Simulation summary

Crystal, Symmetry, System, Method, Remark, Result, measured
Mg2GeO4, Fd-3m, +2.25% biaxial strain in the (001) plane, AM05, doubtful, hole eff. mass (directional harmonic avg.) 0.900 m0, -
KNa₂CuO₂, I4mm, -, PBEsol, doubtful, hole eff. mass (directional harmonic avg.) 2.736 m0, -
AlB₂N₃, I4̄m2, ε_biax = +0.5% in the (100) plane, LDA, doubtful, hole eff. mass (directional harmonic avg.) 0.817 m0, -
ZnGeN₂, R3̄m, ε_biax = +1.2% in the (0001) plane, mBJ, -, hole eff. mass (directional harmonic avg.) 0.723 m0, -
berndtite (SnS₂), P3̄m1, ε_biax = +0.5% in the (0001) plane, PBE+D3, -, hole eff. mass (directional harmonic avg.) 0.768 m0; strain energy per atom 0.515 meV/atom; average in-plane stress (tensile positive) 0.706 GPa, -
rock salt CaTe, Fm3̄m, at a pressure of 1.5 GPa, r2SCAN, -, hole eff. mass (directional harmonic avg.) 0.344 m0, -
Sc₅In₂GaN₈, Cm, -, LAK, -, hole eff. mass (directional harmonic avg.) 0.807 m0, -
ZnTe, F4̄3m, +3% [111] uniaxial strain, PBE, -, hole eff. mass (directional harmonic avg.) 0.192 m0, "unstrained ZnTe (zincblende, F-43m): hole mass = 0.6 m_e"
fluorite TiO₂, -, -, PBE, -, hole eff. mass (directional harmonic avg.) 0.573 m0, "TiO2 (anatase, I41/amd): hole mass = 0.8 m_e"
Pb₂TiSnO₆, Amm2, "[010], [001] shear strain component = +2.4%", PBEsol, "doubtful: the cells may differ in a second way, such as a distortion that only some of them made, so their differences needn't come from the stated change", hole eff. mass (directional harmonic avg.) 0.800 m0; strain energy per atom 0.687 meV/atom; τ_shear 1.194 GPa, -
Sn₆SiGeO₁₆, Immm, -, mBJ, -, hole eff. mass (directional harmonic avg.) 2.022 m0, -
ZnLa4HgSe8, I-4, -, PBE, -, hole eff. mass (directional harmonic avg.) 0.813 m0, -
HfGeO₄, P4̄m2, -, MS2, doubtful, hole eff. mass (directional harmonic avg.) 1.505 m0, -
rutile MgF₂, P4₂/mnm, at a pressure of 4 GPa, GLLB-SC, -, hole eff. mass (directional harmonic avg.) 4.284 m0, -
BAlP₂, P4̄m2, -, optB88-vdW, -, hole eff. mass (directional harmonic avg.) 0.329 m0, -
matlockite PbFCl, -, -, PBEsol, doubtful, hole eff. mass (directional harmonic avg.) 0.912 m0, -
GaBP₂, R3m, -, PBEsol, -, hole eff. mass (directional harmonic avg.) 0.260 m0; Voigt–Reuss–Hill shear modulus 80.71 GPa; Young's modulus E in the Hill approximation 195.0 GPa; single-crystal elastic constant C11 212.3 GPa; single-crystal elastic constant C12 51.40 GPa, -
wurtzite AlN, P63mc, +1% uniaxial strain along [11-20], PBE+D3(BJ), -, hole eff. mass (directional harmonic avg.) 0.663 m0, -
SnGe₃Si₂N₈, Pm, +1.6% [100] uniaxial strain, PBE+D3(BJ), doubtful, hole eff. mass (directional harmonic avg.) 1.798 m0, -
CuAu-ordered InGaP2, P-4m2, +1% biaxial strain in the (001) plane, LDA, -, hole eff. mass (directional harmonic avg.) 0.155 m0; strain energy per atom 1.600 meV/atom; average in-plane stress (tensile positive) 1.128 GPa, -
wurtzite CuI, P63mc, -, GFN1-xTB (tight binding), -, hole eff. mass (directional harmonic avg.) 0.933 m0, "CuI (F-43m): hole mass = 1.4 m_e (from emission band temperature shift, exciton-electron collision emission)"
KZnP, P-6m2, -, PBEsol, -, hole eff. mass (directional harmonic avg.) 0.242 m0, -
fluorite CaF₂, -, -, LDA (VWN), -, hole eff. mass (directional harmonic avg.) 1.890 m0, -
CdZnSSe, Pmm2, -0.8% biaxial strain in the (001) plane, GLLB-SC, -, hole eff. mass (directional harmonic avg.) 0.324 m0, -